Simulation summary

[r²SCAN] Ca₂Nd₂O₃N in R-3m: shear modulus = 83 GPa, Young's modulus = 205 GPa
[r²SCAN] Rh₂In₃ in P-3m1: shear modulus = 47.0 GPa, Young's modulus = 126 GPa, Poisson's ratio σ = 0.34, density ρ = 9.54 g/cm3, bulk modulus = 129 GPa, universal anisotropy = 0.28
[r²SCAN] Sr₃Ni₂Rh₇ in R-3m: shear modulus = 48.5 GPa, Young's modulus = 129 GPa, Poisson's ratio σ = 0.33, density ρ = 8.65 g/cm3, bulk modulus = 127 GPa, universal anisotropy = 0.20
[r²SCAN] rock-salt RbF in Fm-3m: shear modulus = 14.1 GPa, Young's modulus = 36.7 GPa, Poisson's ratio σ = 0.30, density ρ = 3.88 g/cm3, bulk modulus = 30.4 GPa, universal anisotropy = 1.4 [measured: shear modulus = 12.7 GPa, Young's modulus = 33.35 GPa (NaCl structure, polycrystal, 298 K, Voigt-Reuss-Hill average of single-crystal constants, from single-crystal elastic constants), Poisson's ratio = 0.299 (rock salt, 295 K, Hill average of single-crystal constants, ultrasonic pulse), density = 3.843 g/cm³ (rock salt, 300 K, X-ray density), bulk modulus = 26.2 GPa]